Calculated properties

Zn2SiO4 phase IV
functional: DFT (r2SCAN)
ΔH_f: -2.22 eV/atom
expt.: Zn2SiO4 (R-3): formation enthalpy -1636.7 kJ/mol, or -2.4233 eV/atom (298 K)

Rb2MgGeTe4 (I-42m)
functional: DFT-LDA
remark: doubtful: it includes the strain energy of another functional's geometry
ΔH_f: -0.68 eV/atom

Sc2Hf3Si4 (P21/c)
functional: DFT (r2SCAN)
ΔH_f: -0.84 eV/atom

Ti8In (I4/mmm)
functional: DFT (r2SCAN)
ΔH_f: -0.07 eV/atom